With r2SCAN+U, we obtain for MnGe<sub>2</sub>O<sub>6</sub> (space group P4<sub>2</sub>/mnm) a Mn root mean square displacement (1D RMSD) at 0 K of 0.032 Å, a Ge root mean square displacement (1D RMSD) at 0 K of 0.032 Å and an O root mean square displacement (1D RMSD) at 0 K of 0.049 Å.
With DFT (r2SCAN), we obtain for LuFrS<sub>2</sub> (space group P6<sub>3</sub>/mmc) a mean atomic volume of 28.6 Å³ per atom.
Calculations on RuPt2CoGe2 (space group P-6m2) with DFT (r2SCAN) yield a lowest Γ-point phonon frequency excluding acoustic modes (imaginary reported as negative) of -79.24 cm^-1.
With DFT (r2SCAN), we obtain for the Zn<sub>5</sub>MnZr<sub>6</sub>(123) surface (space group Immm) (non-spin-polarized) a work function of 4.09 eV.
With DFT (LDA), we obtain for CuMo<sub>3</sub> (space group Immm) (lattice parameters set to Mo<sub>3</sub>Ag values) a density of states within about 0.2 eV of the Fermi energy of 0.818 states/eV per atom and an average Fermi velocity of 3.933 10⁵ m/s.
Calculations on Zr on Zn's site in ZnZrNb2O8 (space group P2) with r2SCAN with HSE06 band edges (remark: further charges may be stable) yield an emission bandwidth at room temperature for hole capture by a center of charge +1 of 0.64 eV.
Calculations on θ-Ni<sub>2</sub>Si with DFT (r2SCAN) yield a spin polarization of the current (negative for minority spin) of 0.00 %, a minimum directional plasma frequency of 4.58 eV, a plasma frequency maximized over polarization directions of 5.87 eV, a ρ × λ of 8.3 10⁻¹⁶ Ω m², a resistivity–mean free path product along the most favorable axis of 7.5 10⁻¹⁶ Ω m² and a ρ<sub>0λ</sub> along the worst transport axis of 10.5 10⁻¹⁶ Ω m².
Calculations on Li2ZnO2 (space group P63/mmc) with r2SCAN+rVV10 yield a crystallographic density D<sub>x</sub> of 3.90 g cm⁻³, a ΔE vs. competing phases of 63 meV atom⁻¹ and a cohesive energy of the solid of 3.95 eV per atom.
With r2SCAN+U, we obtain for Cu2CdO4 (space group P2/c) a mean atomic volume of 12.3 Å³ per atom.
Calculations on NiY<sub>4</sub>Te<sub>2</sub>Se (space group P2/m) with r2SCAN+rVV10 yield a free-carrier plasma frequency of 2.32 eV, an rms Fermi velocity ⟨v_F²⟩^(1/2) of 3.31 ×10⁵ m/s, a λ × ρ<sub>0</sub> of 32.0 ×10⁻¹⁶ Ω m², a lowest free-carrier plasma energy of 1.95 eV, a largest principal plasma frequency of 2.55 eV and a ρλ product along the best axis of 27.5 ×10⁻¹⁶ Ω m².
Calculations on Ga<sub>3</sub>Ni<sub>4</sub>Mg<sub>2</sub> (space group Cmce) with DFT (r2SCAN) yield a shortest Ni–Ga bond length of 2.36 Å and a shortest Mg–Ni bond length of 2.71 Å.
With hybrid DFT (HSE06), we obtain for Nb<sub>3</sub>Si<sub>5</sub>As (space group C2) a lowest Γ-point phonon frequency excluding acoustic modes (imaginary reported as negative) of 150.9 cm^-1.
Calculations on p-type carriers in tungstenite (WS<sub>2</sub>) (space group P6<sub>3</sub>/mmc) with PBEsol on HSE06 bands yield a drift mobility at room temperature of 690 cm2/V·s, a weighted mobility μ<sub>w</sub> at room temperature of 340 cm2/V·s, a carrier diffusion coefficient at room temperature of 18 cm²/s, a momentum scattering time (300 K) of 250 fs, a relative contribution of the acoustic branches to electrical resistivity (nearest 5%) of 65 and a transport effective mass at room temperature of 0.64 mₑ.
With DFT-PBEsol, we obtain for PbSn<sub>2</sub>SiO<sub>8</sub> (space group Imm2) a speed of sound (shear waves, polycrystal) of 3.071 km/s and an elastic Debye temperature θ<sub>D</sub> of 454.7 K.
Calculations on MoTmO<sub>4</sub>Cl (space group C2/m) with r2SCAN shifted to the HSE06 gap yield a refractive index n<sub>b</sub> at 589 nm of 1.93, an index of refraction at 589 nm for light polarized 3° from the c-axis of 2.05 and a refractive index at 589 nm nearly normal to the bc plane of 2.06.
With r2SCAN+rVV10, we obtain for ZrNaCs<sub>2</sub>Cl<sub>6</sub> (space group Fm-3m) a site-resolved magnetic moment (Zr) of 0.55 μB.